Calculated properties

r2SCAN + spin-orbit coupling gives electrons in Ba₇SrTi₈O₂₄ (I4mm, tetragonal) a thermoelectric power (TEP) at 900 K with doping of 1e+18 per cubic centimetre of -674 uV/K, a thermoelectric power (TEP) at 900 K with doping of 1e+19 per cubic centimetre of -476 uV/K, a thermoelectric power (TEP) at 900 K with doping of 1e+20 per cubic centimetre of -280 uV/K and a thermoelectric power (TEP) at 900 K with doping of 1e+21 per cubic centimetre of -103 uV/K.
r2SCAN + spin-orbit coupling predicts that electrons in ThGeSe (I4/mmm, tetragonal) (remark: The undoped crystal's own electrons and holes change the coefficient by 10 μV/K or more up to 10²¹ per cm³ at 300 K, up to 10²¹ at 600 K and up to 10²¹ at 900 K, and the second set's often at heavier doping and lower temperature too. Those values, of which some even have their sign reversed, hang on the overlap, and on giving electrons and holes the same relaxation time. r2SCAN can close a real gap) has a thermoelectric power (TEP) at 900 K with doping of 1e+21 per cubic centimetre of -28 uV/K.
r2SCAN + spin-orbit coupling gives electrons in CaTiO₃ (calcium titanate) (Imma, orthorhombic) a thermoelectric power (TEP) at 900 K with doping of 1e+18 per cubic centimetre of -766 uV/K, a thermoelectric power (TEP) at 900 K with doping of 1e+19 per cubic centimetre of -568 uV/K, a thermoelectric power (TEP) at 900 K with doping of 1e+20 per cubic centimetre of -372 uV/K and a thermoelectric power (TEP) at 900 K with doping of 1e+21 per cubic centimetre of -188 uV/K.
HSE06 + spin-orbit coupling predicts that electrons in Zn₂GeSiN₄ (I4̄2m, tetragonal) has a thermoelectric power (TEP) at 900 K with doping of 1e+18 per cubic centimetre of -476 uV/K, a thermoelectric power (TEP) at 900 K with doping of 1e+19 per cubic centimetre of -281 uV/K and a thermoelectric power (TEP) at 900 K with doping of 1e+20 per cubic centimetre of -113 uV/K.
r2SCAN + spin-orbit coupling gives holes in La₅B₄N₉ (Pbcm, orthorhombic) a thermoelectric power (TEP) at 900 K with doping of 1e+18 per cubic centimetre of 717 uV/K, a thermoelectric power (TEP) at 900 K with doping of 1e+19 per cubic centimetre of 521 uV/K, a thermoelectric power (TEP) at 900 K with doping of 1e+20 per cubic centimetre of 323 uV/K and a thermoelectric power (TEP) at 900 K with doping of 1e+21 per cubic centimetre of 125 uV/K.
HSE06 + spin-orbit coupling gives holes in Zn₂SiSe₄ (I4̄2m, tetragonal) a thermoelectric power (TEP) at 900 K with doping of 1e+18 per cubic centimetre of 801 uV/K, a thermoelectric power (TEP) at 900 K with doping of 1e+19 per cubic centimetre of 602 uV/K, a thermoelectric power (TEP) at 900 K with doping of 1e+20 per cubic centimetre of 404 uV/K and a thermoelectric power (TEP) at 900 K with doping of 1e+21 per cubic centimetre of 208 uV/K.
HSE06 + spin-orbit coupling predicts that electrons in Al(OH)2Cl·2H2O (C2/c) has a thermoelectric power (TEP) at 900 K with doping of 1e+18 per cubic centimetre of -544 uV/K, a thermoelectric power (TEP) at 900 K with doping of 1e+19 per cubic centimetre of -347 uV/K and a thermoelectric power (TEP) at 900 K with doping of 1e+20 per cubic centimetre of -164 uV/K.
r2SCAN + spin-orbit coupling gives holes in alpha-zinc borate phosphate a thermoelectric power (TEP) at 900 K with doping of 1e+18 per cubic centimetre of 788 uV/K, a thermoelectric power (TEP) at 900 K with doping of 1e+19 per cubic centimetre of 589 uV/K, a thermoelectric power (TEP) at 900 K with doping of 1e+20 per cubic centimetre of 391 uV/K and a thermoelectric power (TEP) at 900 K with doping of 1e+21 per cubic centimetre of 193 uV/K.
HSE06 + spin-orbit coupling predicts that holes in ScSbO₄ (Cmmm, orthorhombic) has a thermoelectric power (TEP) at 900 K with doping of 1e+18 per cubic centimetre of 713 uV/K, a thermoelectric power (TEP) at 900 K with doping of 1e+19 per cubic centimetre of 515 uV/K, a thermoelectric power (TEP) at 900 K with doping of 1e+20 per cubic centimetre of 319 uV/K and a thermoelectric power (TEP) at 900 K with doping of 1e+21 per cubic centimetre of 147 uV/K.
HSE06 + spin-orbit coupling gives holes in SiSe₂ (silicon diselenide) (I4/mcm, tetragonal) a thermoelectric power (TEP) at 900 K with doping of 1e+18 per cubic centimetre of 699 uV/K, a thermoelectric power (TEP) at 900 K with doping of 1e+19 per cubic centimetre of 501 uV/K, a thermoelectric power (TEP) at 900 K with doping of 1e+20 per cubic centimetre of 306 uV/K and a thermoelectric power (TEP) at 900 K with doping of 1e+21 per cubic centimetre of 134 uV/K.
HSE06 + spin-orbit coupling gives electrons in La₂GeI₂ (R3̄m, rhombohedral) a thermoelectric power (TEP) at 900 K with doping of 1e+18 per cubic centimetre of -256 uV/K, a thermoelectric power (TEP) at 900 K with doping of 1e+19 per cubic centimetre of -353 uV/K, a thermoelectric power (TEP) at 900 K with doping of 1e+20 per cubic centimetre of -274 uV/K and a thermoelectric power (TEP) at 900 K with doping of 1e+21 per cubic centimetre of -90 uV/K.
r2SCAN + spin-orbit coupling predicts that holes in BeZnGe2As4 (I-4) (remark: The undoped crystal's own electrons and holes change the coefficient by 10 μV/K or more up to 10¹⁸ per cm³ at 900 K, and the second set's often at heavier doping and lower temperature too. Those values hang on the gap, and on giving electrons and holes the same relaxation time. r2SCAN usually makes a gap too narrow. HSE06 gives these bands a gap of 1.20 eV) has a thermoelectric power (TEP) at 900 K with doping of 1e+18 per cubic centimetre of 471 uV/K, a thermoelectric power (TEP) at 900 K with doping of 1e+19 per cubic centimetre of 424 uV/K, a thermoelectric power (TEP) at 900 K with doping of 1e+20 per cubic centimetre of 242 uV/K and a thermoelectric power (TEP) at 900 K with doping of 1e+21 per cubic centimetre of 102 uV/K.
HSE gives holes in beta-PrZnPO (R3̄m, rhombohedral) a thermoelectric power (TEP) at 900 K with doping of 1e+18 per cubic centimetre of 637 uV/K, a thermoelectric power (TEP) at 900 K with doping of 1e+19 per cubic centimetre of 438 uV/K, a thermoelectric power (TEP) at 900 K with doping of 1e+20 per cubic centimetre of 242 uV/K and a thermoelectric power (TEP) at 900 K with doping of 1e+21 per cubic centimetre of 63 uV/K.
HSE06 + spin-orbit coupling gives electrons in Cu2TiTe3 (C2/m) a thermoelectric power (TEP) at 900 K with doping of 1e+18 per cubic centimetre of 38 uV/K, a thermoelectric power (TEP) at 900 K with doping of 1e+19 per cubic centimetre of -29 uV/K, a thermoelectric power (TEP) at 900 K with doping of 1e+20 per cubic centimetre of -224 uV/K and a thermoelectric power (TEP) at 900 K with doping of 1e+21 per cubic centimetre of -82 uV/K.
HSE06 + spin-orbit coupling gives electrons in Li2P2S6 (C2/m) a thermoelectric power (TEP) at 900 K with doping of 1e+18 per cubic centimetre of -717 uV/K, a thermoelectric power (TEP) at 900 K with doping of 1e+19 per cubic centimetre of -519 uV/K, a thermoelectric power (TEP) at 900 K with doping of 1e+20 per cubic centimetre of -323 uV/K and a thermoelectric power (TEP) at 900 K with doping of 1e+21 per cubic centimetre of -140 uV/K.
r2SCAN + spin-orbit coupling gives electrons in ordered ZrTe₀.₅S₁.₅ (C2/m, monoclinic) (remark: The undoped crystal's own electrons and holes change the coefficient by 10 μV/K or more up to 10¹⁹ per cm³ at 300 K, up to 10²⁰ at 600 K and up to 10²¹ at 900 K, and the second set's often at heavier doping and lower temperature too. Those values, of which some even have their sign reversed, hang on the gap, and on giving electrons and holes the same relaxation time. r2SCAN usually makes a gap too narrow. HSE06 gives these bands a gap of 0.39 eV) a thermoelectric power (TEP) at 900 K with doping of 1e+18 per cubic centimetre of 59 uV/K, a thermoelectric power (TEP) at 900 K with doping of 1e+19 per cubic centimetre of 53 uV/K, a thermoelectric power (TEP) at 900 K with doping of 1e+20 per cubic centimetre of -24 uV/K and a thermoelectric power (TEP) at 900 K with doping of 1e+21 per cubic centimetre of -150 uV/K.
r2SCAN + spin-orbit coupling predicts that holes in CuInS₂ (copper indium sulfide) (Pna2₁, orthorhombic) (remark: The undoped crystal's own electrons and holes change the coefficient by 10 μV/K or more up to 10¹⁹ per cm³ at 600 K and up to 10²⁰ at 900 K, and the second set's often at heavier doping and lower temperature too. Those values, of which some even have their sign reversed, hang on the gap, and on giving electrons and holes the same relaxation time. r2SCAN usually makes a gap too narrow. HSE06 gives these bands a gap of 1.21 eV) has a thermoelectric power (TEP) at 900 K with doping of 1e+18 per cubic centimetre of -176 uV/K, a thermoelectric power (TEP) at 900 K with doping of 1e+19 per cubic centimetre of 17 uV/K, a thermoelectric power (TEP) at 900 K with doping of 1e+20 per cubic centimetre of 337 uV/K and a thermoelectric power (TEP) at 900 K with doping of 1e+21 per cubic centimetre of 168 uV/K.
r2SCAN + spin-orbit coupling gives electrons in Zn₃TeS₂ (Cc, monoclinic) a thermoelectric power (TEP) at 900 K with doping of 1e+18 per cubic centimetre of -411 uV/K, a thermoelectric power (TEP) at 900 K with doping of 1e+19 per cubic centimetre of -222 uV/K and a thermoelectric power (TEP) at 900 K with doping of 1e+20 per cubic centimetre of -81 uV/K.
HSE06 + spin-orbit coupling gives holes in double perovskite Sr₂InNbO₆ (P2₁/c, monoclinic) a thermoelectric power (TEP) at 900 K with doping of 1e+18 per cubic centimetre of 879 uV/K, a thermoelectric power (TEP) at 900 K with doping of 1e+19 per cubic centimetre of 681 uV/K, a thermoelectric power (TEP) at 900 K with doping of 1e+20 per cubic centimetre of 483 uV/K and a thermoelectric power (TEP) at 900 K with doping of 1e+21 per cubic centimetre of 286 uV/K.
r2SCAN + spin-orbit coupling gives electrons in NbFeP (Pnma, orthorhombic) (remark: The undoped crystal's own electrons and holes change the coefficient by 10 μV/K or more up to 10²¹ per cm³ at 300 K, up to 10²¹ at 600 K and up to 10²¹ at 900 K, and the second set's often at heavier doping and lower temperature too. Those values, of which some even have their sign reversed, hang on the overlap, and on giving electrons and holes the same relaxation time. r2SCAN can close a real gap) a thermoelectric power (TEP) at 900 K with doping of 1e+18 per cubic centimetre of 1 uV/K, a thermoelectric power (TEP) at 900 K with doping of 1e+19 per cubic centimetre of 1 uV/K, a thermoelectric power (TEP) at 900 K with doping of 1e+20 per cubic centimetre of 1 uV/K and a thermoelectric power (TEP) at 900 K with doping of 1e+21 per cubic centimetre of -2 uV/K.
r2SCAN + spin-orbit coupling gives electrons in NaHF₂ (sodium bifluoride) (R3̄m, rhombohedral) a thermoelectric power (TEP) at 900 K with doping of 1e+18 per cubic centimetre of -576 uV/K, a thermoelectric power (TEP) at 900 K with doping of 1e+19 per cubic centimetre of -379 uV/K and a thermoelectric power (TEP) at 900 K with doping of 1e+20 per cubic centimetre of -190 uV/K.
HSE06 + spin-orbit coupling gives electrons in ordered Mg₀.₁₂₅Cd₀.₈₇₅O (P3m1, trigonal) a thermoelectric power (TEP) at 900 K with doping of 1e+18 per cubic centimetre of -441 uV/K, a thermoelectric power (TEP) at 900 K with doping of 1e+19 per cubic centimetre of -249 uV/K and a thermoelectric power (TEP) at 900 K with doping of 1e+20 per cubic centimetre of -95 uV/K.
HSE06 + spin-orbit coupling gives holes in BaPb (Cmcm, orthorhombic) a thermoelectric power (TEP) at 900 K with doping of 1e+18 per cubic centimetre of -18 uV/K, a thermoelectric power (TEP) at 900 K with doping of 1e+19 per cubic centimetre of -18 uV/K, a thermoelectric power (TEP) at 900 K with doping of 1e+20 per cubic centimetre of -17 uV/K and a thermoelectric power (TEP) at 900 K with doping of 1e+21 per cubic centimetre of -3 uV/K.
HSE06 + spin-orbit coupling predicts that holes in Sn₂SiF₈ (C2/m, monoclinic) has a thermoelectric power (TEP) at 900 K with doping of 1e+18 per cubic centimetre of 801 uV/K, a thermoelectric power (TEP) at 900 K with doping of 1e+19 per cubic centimetre of 603 uV/K, a thermoelectric power (TEP) at 900 K with doping of 1e+20 per cubic centimetre of 404 uV/K and a thermoelectric power (TEP) at 900 K with doping of 1e+21 per cubic centimetre of 202 uV/K.
HSE06 + spin-orbit coupling gives electrons in chalcopyrite cadmium silicon arsenide (I4̄2d, tetragonal) a thermoelectric power (TEP) at 900 K with doping of 1e+18 per cubic centimetre of -391 uV/K, a thermoelectric power (TEP) at 900 K with doping of 1e+19 per cubic centimetre of -230 uV/K and a thermoelectric power (TEP) at 900 K with doping of 1e+20 per cubic centimetre of -181 uV/K.
r2SCAN + spin-orbit coupling gives electrons in In2O3 (Pbcn) a thermoelectric power (TEP) at 900 K with doping of 1e+18 per cubic centimetre of -418 uV/K, a thermoelectric power (TEP) at 900 K with doping of 1e+19 per cubic centimetre of -227 uV/K and a thermoelectric power (TEP) at 900 K with doping of 1e+20 per cubic centimetre of -81 uV/K.
r2SCAN + spin-orbit coupling gives electrons in BaCa(CO3)2 (P321) a thermoelectric power (TEP) at 900 K with doping of 1e+18 per cubic centimetre of -641 uV/K, a thermoelectric power (TEP) at 900 K with doping of 1e+19 per cubic centimetre of -443 uV/K, a thermoelectric power (TEP) at 900 K with doping of 1e+20 per cubic centimetre of -248 uV/K and a thermoelectric power (TEP) at 900 K with doping of 1e+21 per cubic centimetre of -76 uV/K.
HSE06 + spin-orbit coupling predicts that electrons in Ag₂Ga₂TeSe₃ (C2, monoclinic) has a thermoelectric power (TEP) at 900 K with doping of 1e+18 per cubic centimetre of -369 uV/K, a thermoelectric power (TEP) at 900 K with doping of 1e+19 per cubic centimetre of -185 uV/K and a thermoelectric power (TEP) at 900 K with doping of 1e+20 per cubic centimetre of -65 uV/K.
r2SCAN + spin-orbit coupling gives electrons in Cd(H2PO3)2·H2O (P-1) a thermoelectric power (TEP) at 900 K with doping of 1e+18 per cubic centimetre of -708 uV/K, a thermoelectric power (TEP) at 900 K with doping of 1e+19 per cubic centimetre of -510 uV/K, a thermoelectric power (TEP) at 900 K with doping of 1e+20 per cubic centimetre of -311 uV/K and a thermoelectric power (TEP) at 900 K with doping of 1e+21 per cubic centimetre of -113 uV/K.
HSE06 + spin-orbit coupling predicts that holes in LiAs (lithium monoarsenide) (P2₁/c, monoclinic) has a thermoelectric power (TEP) at 900 K with doping of 1e+18 per cubic centimetre of 558 uV/K, a thermoelectric power (TEP) at 900 K with doping of 1e+19 per cubic centimetre of 432 uV/K, a thermoelectric power (TEP) at 900 K with doping of 1e+20 per cubic centimetre of 240 uV/K and a thermoelectric power (TEP) at 900 K with doping of 1e+21 per cubic centimetre of 86 uV/K.
HSE06 + spin-orbit coupling predicts that electrons in YCoO3 (Pnma) has a thermoelectric power (TEP) at 900 K with doping of 1e+18 per cubic centimetre of -802 uV/K, a thermoelectric power (TEP) at 900 K with doping of 1e+19 per cubic centimetre of -603 uV/K, a thermoelectric power (TEP) at 900 K with doping of 1e+20 per cubic centimetre of -406 uV/K and a thermoelectric power (TEP) at 900 K with doping of 1e+21 per cubic centimetre of -213 uV/K.
HSE06 + spin-orbit coupling predicts that electrons in (H₃O)LiSO₄ (Pna2₁, orthorhombic) has a thermoelectric power (TEP) at 900 K with doping of 1e+18 per cubic centimetre of -568 uV/K, a thermoelectric power (TEP) at 900 K with doping of 1e+19 per cubic centimetre of -371 uV/K and a thermoelectric power (TEP) at 900 K with doping of 1e+20 per cubic centimetre of -184 uV/K.